{"formula": "Lu6MgNi2", "sg": "Immm, #71", "xc": "DFT-r2SCAN", "unit cell volume (Z = 4) [Å³]": 843.1}
{"formula": "VTi2Si2C5", "sg": "P3m1, #156", "xc": "DFT-PBEsol", "unit cell volume (Z = 1) [Å³]": 115.1}
{"formula": "Ag4Cu4ZnCd3", "sg": "Pmm2", "xc": "DFT-PBEsol", "unit cell volume [Å³]": 193.4, "number of formula units Z": 1}
{"formula": "GeO2", "sg": "I41/amd", "xc": "rigid-ion Morse (force field)", "unit cell volume [Å³]": 122.3, "number of formula units Z": 4}
{"formula": "PtCu2", "sg": "P-3m1", "xc": "DFT-PBE", "unit cell volume [Å³]": 40.21, "number of formula units Z": 1}
{"formula": "CaSc2", "sg": "P4/nmm, #129", "xc": "DFT-r2SCAN", "unit cell volume [Å³]": 182.7, "number of formula units Z": 2}
{"formula": "Ag2UO2(PO4)2", "sg": "C2/m, #12", "xc": "DFT-r2SCAN", "unit cell volume (30 atoms) [Å³]": 440.7, "volume per atom [Å³]": 14.69}
{"formula": "SrCuSbF", "sg": "P4/nmm, #129", "xc": "DFT-r2SCAN", "unit cell volume (8 atoms) [Å³]": 165.2}